First-principles data

VIr2Rh (P4/mmm), -2% biaxial strain in the (110) plane by r²SCAN → lowest zone-center optical phonon frequency (negative if imaginary) 111.8 cm⁻¹
BaCaF2Br2 (P4mm) by r²SCAN → lowest zone-center optical phonon frequency (negative if imaginary) 76.69 cm⁻¹
TaRh2B4 (Immm) by PET-OMat-S (machine-learned potential) → lowest zone-center optical phonon frequency (negative if imaginary) 104.8 cm⁻¹
InZn2LiSe4 (I-42m) by r²SCAN → lowest zone-center optical phonon frequency (negative if imaginary) 68.16 cm⁻¹
RuSeF (P3m1) by rVV10 → lowest zone-center optical phonon frequency (negative if imaginary) 163.6 cm⁻¹
SrZn2GeP (I4mm) by PBEsol → lowest zone-center optical phonon frequency (negative if imaginary) 84.84 cm⁻¹
CuRu2W (Fm-3m) by PET-OMAD-S (machine-learned potential) → lowest zone-center optical phonon frequency (negative if imaginary) 137.8 cm⁻¹
Ca2OsO6 (P-3), on the lattice of Sr2OsO6 by PBEsol → lowest zone-center optical phonon frequency (negative if imaginary) 95.15 cm⁻¹
Sc2InN3 (I4/mmm) by PBEsol → lowest zone-center optical phonon frequency (negative if imaginary) 132.7 cm⁻¹, lattice thermal conductivity at 300 K, averaged over x, y and z 16.50 W/m·K, 300 K lattice thermal conductivity (LTC) transverse to the c axis 18.80 W/m·K, lattice thermal conductivity (κxx + κyy + κzz)/3 at 300 K with one isotope per element 16.52 W/m·K
CdMgSi2P4 (I-4), ε_biax = +1.2% in the (001) plane by r²SCAN → lowest zone-center optical phonon frequency (negative if imaginary) 92.70 cm⁻¹
FeGaAl (I4mm) by WC → lowest zone-center optical phonon frequency (negative if imaginary) 210.7 cm⁻¹
TaCo2Ga (P4/mmm) by PET-OMat-S (machine-learned potential) → lowest zone-center optical phonon frequency (negative if imaginary) 108.6 cm⁻¹
Mn3Si (Pm-3n) by HISS (remark: doubtful) → lowest zone-center optical phonon frequency (negative if imaginary) 72.77 cm⁻¹
AlAgO2 (Pna21), uniaxial strain ε = +3% along [001] by PBEsol → lowest zone-center optical phonon frequency (negative if imaginary) 48.00 cm⁻¹
SnCd2Mg (P4/mmm), keeping the MgAg2Sn lattice by PBEsol → lowest zone-center optical phonon frequency (negative if imaginary) 80.76 cm⁻¹, basal-plane resistivity due to electron-phonon scattering at 300 K 4.926 μΩ-cm, phonon contribution to the c-axis resistivity at 300 K 4.299 μΩ-cm, electron-phonon coupling strength λ 0.363, mean free path le of conduction electrons at 300 K 18.78 nm
ordered Mg0.2Cd0.8Te (R3m), uniaxial strain ε = +1.5% along [1-100] by PBEsol → lowest zone-center optical phonon frequency (negative if imaginary) 20.24 cm⁻¹
SnCuTa (P63/mmc) by PBEsol → lowest zone-center optical phonon frequency (negative if imaginary) 77.29 cm⁻¹
La2SrS2F4 (I4/mmm), ε_biax = +0.5% in the (001) plane by r²SCAN → lowest zone-center optical phonon frequency (negative if imaginary) 72.60 cm⁻¹
SnAlCuTe4 (I-4) by r²SCAN → lowest zone-center optical phonon frequency (negative if imaginary) 55.13 cm⁻¹
NiPd4 (I4/mmm), uniaxial strain ε = -2% along [110] by MEAM (force field) → lowest zone-center optical phonon frequency (negative if imaginary) 76.22 cm⁻¹
monoclinic Ga2O3, ε_biax = -1.5% in the (010) plane by PBEsol → lowest zone-center optical phonon frequency (negative if imaginary) 106.2 cm⁻¹, ε∞ (isotropic average) 4.140, static refractive index n(0) averaged over directions 2.035; vs lab value: unstrained Ga2O3 (β, C2/m): electronic permittivity = 3.57, refractive index = 1.89
LuTaN2 (P63/mmc) by HSE06 → lowest zone-center optical phonon frequency (negative if imaginary) 88.77 cm⁻¹
SnZnO3 (Amm2) by PBEsol → lowest zone-center optical phonon frequency (negative if imaginary) -28.43 cm⁻¹
TlCsO2 (R-3m) by PBEsol → lowest zone-center optical phonon frequency (negative if imaginary) 51.72 cm⁻¹
Al2ZnW (I-4m2), ε_biax = -2% in the (001) plane by HSE06 → lowest zone-center optical phonon frequency (negative if imaginary) 140.0 cm⁻¹
In2CdGeO6 (R-3) by r²SCAN → lowest zone-center optical phonon frequency (negative if imaginary) 95.12 cm⁻¹, lattice thermal conductivity at 300 K, averaged over x, y and z 6.359 W/m·K, 300 K lattice thermal conductivity (LTC) transverse to the c axis 6.476 W/m·K, lattice thermal conductivity (κxx + κyy + κzz)/3 at 300 K with one isotope per element 6.393 W/m·K
Au4HfSi (Cmmm) by PBEsol → lowest zone-center optical phonon frequency (negative if imaginary) -41.81 cm⁻¹
Cd3Se2Te (C222) by PBEsol → lowest zone-center optical phonon frequency (negative if imaginary) 36.16 cm⁻¹, lattice thermal conductivity at 300 K, averaged over x, y and z 4.211 W/m·K, lattice thermal conductivity (κxx + κyy + κzz)/3 at 300 K with one isotope per element 4.254 W/m·K
Mo2N (P63/mmc) by PET-MAD-S 1.6 (machine-learned potential) → lowest zone-center optical phonon frequency (negative if imaginary) 85.78 cm⁻¹
Ga3BN3As (P3m1) by r²SCAN → lowest zone-center optical phonon frequency (negative if imaginary) 91.93 cm⁻¹
B-type Sc2O3 (C2/m) by r²SCAN → lowest zone-center optical phonon frequency (negative if imaginary) 120.3 cm⁻¹, ε∞ (isotropic average) 4.629, static refractive index n(0) averaged over directions 2.151; vs lab value: Sc2O3 (Ia-3): electronic permittivity = 4 (from n squared), refractive index = 1.994 (at 589 nm)
Mo3WSSe7 (P3m1), at 4.5 gigapascals by GFN1-xTB (tight binding) → lowest zone-center optical phonon frequency (negative if imaginary) 22.37 cm⁻¹